Calculated properties

## La<sub>3</sub>FeO<sub>6</sub> in Cmc2<sub>1</sub>, T = 600 K
r2SCAN+U results
phonon thermal conductivity (κ<sub>ph</sub>): 1.8 W/m-K
lattice thermal conductivity κ<sub>pure</sub> of isotopically pure material: 1.8 W/m-K
phonon thermal conductivity κ<sub>ph</sub> in grains of size 100 nm: 1.5 W/m-K
lattice thermal diffusivity (D<sub>lat</sub>): 0.73 mm²/s
constant-volume heat capacity: 2.48 MJ/(m³ K)
heat-capacity-weighted anharmonic phonon linewidth as a percentage of frequency: 5.7

## ε-tungsten hemicarbide
DFT (r2SCAN) results
ħω_p: 5.1 eV
⟨v_F²⟩^(1/2): 0.48 ×10⁶ m/s
Fermi-level density of states g(E<sub>F</sub>) summed over spin: 0.54 per eV per atom
λ: 1.11
transport e-ph coupling strength (λ<sub>tr</sub>): 1.09
phonon energy ħω where cumulative λ<sub>tr</sub>(ω) reaches λ<sub>tr</sub>/2: 14 meV

## PdZrSe2 in P21/c
hybrid DFT (HSE06) results
computed electronic band gap: 0.66 eV

## ZrTa<sub>2</sub>C (100) in Cmmm, 7.2 Å thin film
DFT (PBEsol) results
surface energy σ: 2.40 J m⁻²